Calculated properties

At the r2SCAN level, MoRu2Zn (Fm-3m) shows a unscreened plasma energy of free electrons of 3.10 eV, a lowest plasmon of 11.63 eV, a sunlight absorbed by an opaque piece of 37 %, a daylight through a 10 nm film of 6 % and a mean interband ε2 from 800 to 2500 nm of 26.
At the r2SCAN level, MgPdAgGe (F-43m) shows a unscreened plasma energy of free electrons of 6.21 eV, a lowest plasmon of 12.69 eV, a sunlight absorbed by an opaque piece of 39 %, a daylight through a 10 nm film of 26 % and a mean interband ε2 from 800 to 2500 nm of 19.
At the r2SCAN level, Ba2Ga3Si2 (C2/m) shows a unscreened plasma energy of free electrons of 3.33 eV, a least unscreened plasma energy over polarisations of 2.04 eV, a lowest plasmon of 11.42 eV, a sunlight absorbed by an opaque piece of 49 %, a daylight through a 10 nm film of 22 % and a width of hyperbolic range of 0.00 eV.
At the r2SCAN level, SrNbO3 (P4/mbm) shows a unscreened plasma energy of free electrons of 4.74 eV, a least unscreened plasma energy over polarisations of 4.68 eV, a lowest plasmon of 2.22 eV, a width of clear window above plasmon of 2.71 eV, a plasmonic quality −ε1/ε2 at 633 nm of 4.6 and a sunlight absorbed by an opaque piece of 35 %.
At the r2SCAN level, Rh2IrGa4 (Cmmm) shows a unscreened plasma energy of free electrons of 4.96 eV, a least unscreened plasma energy over polarisations of 3.48 eV, a lowest plasmon of 19.05 eV, a sunlight absorbed by an opaque piece of 44 %, a daylight through a 10 nm film of 24 % and a width of hyperbolic range of 0.00 eV.
According to r2SCAN, Y4PdAg3 (P4/mmm) has a unscreened plasma energy of free electrons of 5.07 eV, a least unscreened plasma energy over polarisations of 4.93 eV, a lowest plasmon of 11.39 eV, a plasmonic quality −ε1/ε2 at 633 nm of 0.67, a sunlight absorbed by an opaque piece of 38 % and a daylight through a 10 nm film of 54 %.
At the r2SCAN level, La2Ni4GaAs3 (P-4m2) shows a unscreened plasma energy of free electrons of 3.91 eV, a least unscreened plasma energy over polarisations of 3.06 eV, a lowest plasmon of 15.43 eV, a sunlight absorbed by an opaque piece of 48 %, a daylight through a 10 nm film of 33 % and a width of hyperbolic range of 0.00 eV.
At the r2SCAN level, Mg4In2Ga (Immm) shows a unscreened plasma energy of free electrons of 5.90 eV, a least unscreened plasma energy over polarisations of 3.21 eV, a lowest plasmon of 11.65 eV, a plasmonic quality −ε1/ε2 at 633 nm of 0.83, a sunlight absorbed by an opaque piece of 21 % and a daylight through a 10 nm film of 11 %.
At the r2SCAN level, Hf3Au4Al2 (C2/m) shows a unscreened plasma energy of free electrons of 4.82 eV, a least unscreened plasma energy over polarisations of 3.26 eV, a lowest plasmon of 14.19 eV, a plasmonic quality −ε1/ε2 at 633 nm of 0.05, a sunlight absorbed by an opaque piece of 42 % and a daylight through a 10 nm film of 26 %.
At the r2SCAN level, Ca3PtAl3Sn2 (P-62m) shows a unscreened plasma energy of free electrons of 3.38 eV, a least unscreened plasma energy over polarisations of 3.09 eV, a lowest plasmon of 13.39 eV, a sunlight absorbed by an opaque piece of 47 %, a daylight through a 10 nm film of 22 % and a width of hyperbolic range of 0.00 eV.
According to r2SCAN+rVV10, MnH2Te2 (C2/m) has a unscreened plasma energy of free electrons of 2.80 eV, a least unscreened plasma energy over polarisations of 0.22 eV, a lowest plasmon of 15.59 eV, a sunlight absorbed by an opaque piece of 60 %, a daylight through a 10 nm film of 47 % and a width of hyperbolic range of 0.31 eV.
According to r2SCAN, Mo2Ru5GaB2 (P4/mbm) has a unscreened plasma energy of free electrons of 3.25 eV, a least unscreened plasma energy over polarisations of 1.38 eV, a lowest plasmon of 9.45 eV, a sunlight absorbed by an opaque piece of 41 %, a daylight through a 10 nm film of 15 % and a width of hyperbolic range of 0.00 eV.
At the r2SCAN level, Ti2RhPd2 (Cmcm) shows a unscreened plasma energy of free electrons of 3.92 eV, a least unscreened plasma energy over polarisations of 2.41 eV, a lowest plasmon of 11.17 eV, a sunlight absorbed by an opaque piece of 48 %, a daylight through a 10 nm film of 20 % and a width of hyperbolic range of 0.00 eV.
At the r2SCAN level, Pd3Se (Cmcm) shows a unscreened plasma energy of free electrons of 3.59 eV, a least unscreened plasma energy over polarisations of 3.42 eV, a plasmonic quality −ε1/ε2 at 633 nm of 0.06, a sunlight absorbed by an opaque piece of 40 %, a daylight through a 10 nm film of 23 % and a width of hyperbolic range of 0.00 eV.
According to r2SCAN, Sr2Pd4CuGa3 (P-4m2) has a unscreened plasma energy of free electrons of 4.69 eV, a least unscreened plasma energy over polarisations of 3.44 eV, a lowest plasmon of 11.49 eV, a plasmonic quality −ε1/ε2 at 633 nm of 0.88, a sunlight absorbed by an opaque piece of 32 % and a daylight through a 10 nm film of 40 %.
According to r2SCAN, MgPd5S (P4/mmm) has a unscreened plasma energy of free electrons of 3.23 eV, a least unscreened plasma energy over polarisations of 3.02 eV, a lowest plasmon of 17.35 eV, a plasmonic quality −ε1/ε2 at 633 nm of 0.51, a sunlight absorbed by an opaque piece of 38 % and a daylight through a 10 nm film of 26 %.
According to r2SCAN, Ti2PdPtCu2Ga2 (P-4m2) has a unscreened plasma energy of free electrons of 2.62 eV, a least unscreened plasma energy over polarisations of 2.56 eV, a lowest plasmon of 14.76 eV, a sunlight absorbed by an opaque piece of 48 %, a daylight through a 10 nm film of 29 % and a width of hyperbolic range of 0.00 eV.
According to r2SCAN, Y2AgGa3 (P3m1) has a unscreened plasma energy of free electrons of 2.52 eV, a least unscreened plasma energy over polarisations of 1.48 eV, a lowest plasmon of 13.44 eV, a sunlight absorbed by an opaque piece of 45 %, a daylight through a 10 nm film of 17 % and a width of hyperbolic range of 0.06 eV.
According to r2SCAN, LaIrZn11 (C2/m) has a unscreened plasma energy of free electrons of 4.14 eV, a least unscreened plasma energy over polarisations of 3.29 eV, a lowest plasmon of 12.74 eV, a plasmonic quality −ε1/ε2 at 633 nm of 0.30, a sunlight absorbed by an opaque piece of 34 % and a daylight through a 10 nm film of 20 %.
According to r2SCAN, La2Ni4ZnSb3 (P-4m2) has a unscreened plasma energy of free electrons of 3.61 eV, a least unscreened plasma energy over polarisations of 2.80 eV, a lowest plasmon of 14.71 eV, a sunlight absorbed by an opaque piece of 49 %, a daylight through a 10 nm film of 32 % and a width of hyperbolic range of 0.00 eV.
According to r2SCAN, TiTaMo4 (Cmmm) has a unscreened plasma energy of free electrons of 6.41 eV, a least unscreened plasma energy over polarisations of 5.15 eV, a lowest plasmon of 10.96 eV, a sunlight absorbed by an opaque piece of 36 %, a daylight through a 10 nm film of 15 % and a width of hyperbolic range of 0.00 eV.
According to r2SCAN+rVV10, Ba3Ag2P4 (C2/m) has a unscreened plasma energy of free electrons of 2.66 eV, a least unscreened plasma energy over polarisations of 1.28 eV, a lowest plasmon of 11.68 eV, a sunlight absorbed by an opaque piece of 62 %, a daylight through a 10 nm film of 42 % and a width of hyperbolic range of 0.42 eV.
At the r2SCAN level, Ca2YAl9 (R-3m) shows a unscreened plasma energy of free electrons of 4.02 eV, a least unscreened plasma energy over polarisations of 3.74 eV, a lowest plasmon of 13.93 eV, a plasmonic quality −ε1/ε2 at 633 nm of 0.41, a sunlight absorbed by an opaque piece of 30 % and a daylight through a 10 nm film of 16 %.
According to r2SCAN, La2Ni2Sb (P4/mbm) has a unscreened plasma energy of free electrons of 3.06 eV, a least unscreened plasma energy over polarisations of 2.53 eV, a lowest plasmon of 12.74 eV, a sunlight absorbed by an opaque piece of 43 %, a daylight through a 10 nm film of 25 % and a width of hyperbolic range of 0.00 eV.
According to r2SCAN+rVV10, simple cubic Sb has a unscreened plasma energy of free electrons of 10.77 eV, a lowest plasmon of 5.17 eV, a plasmonic quality −ε1/ε2 at 633 nm of 4.3, a sunlight absorbed by an opaque piece of 7 %, a daylight through a 10 nm film of 18 % and a mean interband ε2 from 800 to 2500 nm of 40.
At the r2SCAN level, Mg6Pd16Si7 (Fm-3m) shows a unscreened plasma energy of free electrons of 3.06 eV, a lowest plasmon of 17.65 eV, a plasmonic quality −ε1/ε2 at 633 nm of 0.64, a sunlight absorbed by an opaque piece of 35 %, a daylight through a 10 nm film of 33 % and a mean interband ε2 from 800 to 2500 nm of 51.
At the r2SCAN level, Mg2Rh3Bi (P-3m1) shows a unscreened plasma energy of free electrons of 3.53 eV, a least unscreened plasma energy over polarisations of 3.35 eV, a lowest plasmon of 17.22 eV, a sunlight absorbed by an opaque piece of 45 %, a daylight through a 10 nm film of 22 % and a width of hyperbolic range of 0.00 eV.
At the r2SCAN level, Ti5NbCo4 (P4/mmm) shows a unscreened plasma energy of free electrons of 3.69 eV, a least unscreened plasma energy over polarisations of 2.84 eV, a lowest plasmon of 16.52 eV, a sunlight absorbed by an opaque piece of 44 %, a daylight through a 10 nm film of 21 % and a width of hyperbolic range of 0.00 eV.
According to r2SCAN, ScHf2Zr (R3m) has a unscreened plasma energy of free electrons of 3.63 eV, a least unscreened plasma energy over polarisations of 2.98 eV, a lowest plasmon of 15.84 eV, a plasmonic quality −ε1/ε2 at 633 nm of 0.10, a sunlight absorbed by an opaque piece of 40 % and a daylight through a 10 nm film of 25 %.
At the r2SCAN level, Ca3PtIn5 (P-62m) shows a unscreened plasma energy of free electrons of 4.01 eV, a least unscreened plasma energy over polarisations of 2.92 eV, a lowest plasmon of 11.78 eV, a plasmonic quality −ε1/ε2 at 633 nm of 0.14, a sunlight absorbed by an opaque piece of 36 % and a daylight through a 10 nm film of 19 %.
According to r2SCAN, Sc2IrZn (Fm-3m) has a unscreened plasma energy of free electrons of 4.85 eV, a lowest plasmon of 13.80 eV, a sunlight absorbed by an opaque piece of 47 %, a daylight through a 10 nm film of 46 % and a mean interband ε2 from 800 to 2500 nm of 28.
According to r2SCAN, Mn3Rh (Immm) has a unscreened plasma energy of free electrons of 3.79 eV, a least unscreened plasma energy over polarisations of 2.85 eV, a lowest plasmon of 10.97 eV, a sunlight absorbed by an opaque piece of 44 %, a daylight through a 10 nm film of 16 % and a width of hyperbolic range of 0.00 eV.